Computed values

| Crystal | Symmetry | Theory | Compression modulus [GPa] |
|---|---|---|---|
| hexagonal ScMgB₄ | P6/mmm | r²SCAN | 171 |
| cubic ScHfRuNi | F4̄3m | GGA-PBEsol | 164 |
| monoclinic lead selenohypodiphosphate | P2₁/c | r2SCAN+rVV10 | 36 |
| trigonal Sc₃₅IrSb₁₈P₁₈ | P3m1 | r²SCAN | 87 |
| orthorhombic Cs₃Li₂I₅ | Pnma | r²SCAN | 9 |
| triclinic C₆H₅O₄N₃ | P1̄ | r2SCAN+rVV10 | 17 |
| TbOF | R-3m | r²SCAN | 151 |
| Ca4AlAs | P4/mmm | PET-OMat-S (machine-learned potential) | 29 |
| orthorhombic ZrVP | Pnma | r²SCAN | 186 |
| Y3Fe2Sn4 | P-1 | r²SCAN | 74 |
| orthorhombic TaNbNi | Ima2 | SevenNet-0 (machine-learned potential) | 210 |
| rhombohedral Pb₃CdSe₄ | R3̄m | r2SCAN+rVV10 | 59 |